Simulation summary

[r2SCAN] Ca2Ni3CuAs4 [P-4m2]: interband ε2 at 3 eV = 10, interband ε2 at 5 eV = 8.2
[r2SCAN] Pt9Si2Sb [P4/mmm]: interband ε2 at 0.5 eV = 34, interband ε2 at 0.75 eV = 23, interband ε2 at 1 eV = 19, interband ε2 at 1.25 eV = 12, interband ε2 at 1.5 eV = 9.9, interband ε2 at 2 eV = 31
[r2SCAN] ScAl2 [#65]: interband ε2 at 0.5 eV = 56, interband ε2 at 0.75 eV = 44, interband ε2 at 1 eV = 43, interband ε2 at 1.25 eV = 31, interband ε2 at 1.5 eV = 30, interband ε2 at 2 eV = 22
[r2SCAN] SrPtAl2 [#63]: interband ε2 at 0.5 eV = 55, interband ε2 at 0.75 eV = 36, interband ε2 at 1 eV = 26, interband ε2 at 1.25 eV = 17, interband ε2 at 1.5 eV = 18, interband ε2 at 2 eV = 10
[r2SCAN] Ca3Pt3In [#63]: interband ε2 at 0.5 eV = 63, interband ε2 at 0.75 eV = 41, interband ε2 at 1 eV = 35, interband ε2 at 1.25 eV = 23, interband ε2 at 1.5 eV = 14, interband ε2 at 2 eV = 10
[r2SCAN] AgAu6Zn4 [#121]: interband ε2 at 0.5 eV = 174, interband ε2 at 0.75 eV = 138, interband ε2 at 1 eV = 70, interband ε2 at 1.25 eV = 39, interband ε2 at 1.5 eV = 25, interband ε2 at 2 eV = 14
[r2SCAN] ThRhSi3 [I4mm]: interband ε2 at 0.5 eV = 60, interband ε2 at 0.75 eV = 36, interband ε2 at 1 eV = 24, interband ε2 at 1.25 eV = 24, interband ε2 at 1.5 eV = 24, interband ε2 at 2 eV = 25
[r2SCAN] Ba2Au3AlSn4 [#115]: interband ε2 at 0.5 eV = 55, interband ε2 at 0.75 eV = 29, interband ε2 at 1 eV = 19, interband ε2 at 1.25 eV = 11, interband ε2 at 1.5 eV = 15, interband ε2 at 2 eV = 20
[r2SCAN] Au5GeBi [#123]: interband ε2 at 3 eV = 13, interband ε2 at 5 eV = 6.0
[r2SCAN] La6RuRhPt2 [#146]: interband ε2 at 3 eV = 13, interband ε2 at 5 eV = 7.5
[r2SCAN] Mg6ZnGa [#139]: interband ε2 at 3 eV = 3.7, interband ε2 at 5 eV = 0.95
[r2SCAN] Y5Pd4Ge6 [Immm]: interband ε2 at 3 eV = 13, interband ε2 at 5 eV = 8.9
[r2SCAN] Y2Ag [Pnma]: interband ε2 at 3 eV = 10, interband ε2 at 5 eV = 4.5
[r2SCAN] Sr2Zn7Ga [#115]: interband ε2 at 3 eV = 6.0, interband ε2 at 5 eV = 4.4
[r2SCAN] YbGa6 [P4/nbm]: interband ε2 at 3 eV = 25, interband ε2 at 5 eV = 6.2
[r2SCAN] UNi2Ge2 [#139]: interband ε2 at 3 eV = 9.6, interband ε2 at 5 eV = 11